BaScPt2Zn [I-4m2] / DFT-r2SCAN / 450 nm reflectance 40 % / 550 nm reflectance 39 % / 633 nm reflectance 53 % / 650 nm reflectance 54 %
Ca4Bi2Sb [I-42d] / r²SCAN+rVV10 / 450 nm reflectance 41 % / 550 nm reflectance 35 % / 633 nm reflectance 28 % / 650 nm reflectance 26 %